Computed values

We ran r2SCAN on A15 V3Au (space group Pm-3n) and found that its volume of the unit cell is 113.7 Å³, its number of atoms in the cell is 8 and its volume per atom is 14.21 Å³.
We ran r2SCAN on Bi2Al4O9 (space group Pbam) and found that its volume of the unit cell (Z = 2) is 358.2 Å³.
When tin ditelluride (space group Pnnm) is calculated with HSE06, the volume of the unit cell is 219.9 Å³ and the number of atoms in the cell is 6.
When lithium aluminum disulfide (space group R3m) is calculated with PBE+D3(BJ), the volume of the unit cell (hexagonal axes) is 228.7 Å³ and the number of formula units Z is 3.
We ran EAM (force field) on Fe$_3$NiCo$_2$ (space group Cmmm) (remark: doubtful: it relaxed to a cell whose proportions differ from the given one's by over 8%) and found that its volume of the unit cell is 137.1 Å³ and its number of atoms in the cell is 12.
When RhGeP (space group Pmn2$_1$) is calculated with r2SCAN, the volume of the unit cell (Z = 2) is 94.56 Å³.
When PdAlTe$_4$ (space group P$\bar{1}$) is calculated with HSE06 (remark: doubtful: this method may have relaxed the cell to another structure than the given one), the volume of the unit cell is 155.6 Å³, the number of formula units Z is 1 and the volume per atom is 25.94 Å³.
When Y$_3$C$_2$ (space group P$\bar{3}$m1) is calculated with vdW-DF3-opt2, the volume of the unit cell is 102.4 Å³ and the number of formula units Z is 1.